PBE gives NiSc (space group Pm-3m, #221) a magnetic moment per formula unit of 0.00 μB.
PBE predicts that Fe2PtNiB2 (space group Fmm2) (remark: another spin order may be lower) has a net magnetic moment of 4.46 μB/formula unit.
r²SCAN predicts that BeCu3 (space group P4/mmm, #123) has a net magnetic moment of 0.00 μB/formula unit.
PBE+U gives BiMn3Na2O8 (space group R-3m, #166) a net magnetic moment of 0.00 μB/formula unit.